Calculated properties

With PBE+D3(BJ), we obtain for Ga4SSe2Te (space group P3m1, no. 156) a unit cell volume of 199.4 Å³ and a number of formula units Z of 1. Calculations on GePtTe (space group P213, no. 198) with r²SCAN+rVV10 yield a unit cell volume (12 atoms) of 247.2 Å³. Calculations on AlIn4N2P3 (space group Cm, no. 8) with r²SCAN yield a cell volume of 400.8 Å³ and a number of atoms in the cell of 20. Calculations on CuLi (space group Pm-3m) with r²SCAN yield a volume of the conventional unit cell of 24.64 Å³ and a number of formula units Z of 1. With r²SCAN, we obtain for As2MgO10Ti2 (space group P21/c, no. 14) a conventional cell volume of 374.7 Å³ and a number of atoms in the cell of 30. With rVV10, we obtain for As2Br3Cd4 (space group Pa-3, no. 205) a cell volume (Z = 8) of 2119 Å³. With r²SCAN, we obtain for intermetallic YIr2Ga3 (space group Cmcm, no. 63) a volume of the unit cell (Z = 4) of 415.0 Å³. With r²SCAN, we obtain for LaBi2O4Cl (space group P4/mmm) a volume of the unit cell (Z = 1) of 143.1 Å³. Calculations on HfTaW4 (space group F-43m) with PBE yield a volume of the unit cell (24 atoms) of 431.2 Å³. Calculations on intermetallic TiIrHgAl (space group F-43m, no. 216) with vdW-DF-cx yield a cell volume V of 254.3 Å³ and a number of formula units Z of 4. With HSE06, we obtain for As2Cu3K3S6 (space group R32, no. 155) a unit cell volume (hexagonal axes, Z = 3) of 1445 Å³. Calculations on Mn2SSe (space group P-6m2) with PET-OMat-S (machine-learned potential) yield a unit-cell volume of 65.63 Å³ and a number of formula units Z of 1.